Calculated properties

Formula & Symmetry & Theory & Remark & Volume scaling exponent of the magnetic moment & Incompressibility K [GPa] \\
\hline
MnAu2Zn & Fm-3m & r²SCAN & - & 0.34 & 125 \\
Ba2PdSn & R3m & r²SCAN+rVV10 & - & -6.41 & 11.6 \\
TiVInC & P6_3mc & r²SCAN & - & 3.58 & 140 \\
NiPt2O6 & P-31m & r²SCAN+U & - & 0.01 & 156 \\
G-phase Hf6Co7Al16 & - & r²SCAN & - & 3.82 & 143 \\
Zr4FeAg & P4/mcc & r²SCAN & - & 5.89 & 99.1 \\
FeRh8 & I4/mmm & r²SCAN & - & 1.27 & 261 \\
ScFe3 & R-3m & r²SCAN & - & 0.83 & 122 \\
SmFeC2 & Amm2 & r²SCAN & 4f moments left out & 1.31 & 143 \\
VNiPd2 & I4/mmm & r²SCAN & - & 4.08 & 192 \\
Ti6NbZn & P4/mmm & r²SCAN & - & 4.91 & 100 \\
Sc3Co2Al & P4/mmm & r²SCAN & - & 1.33 & 91.9 \\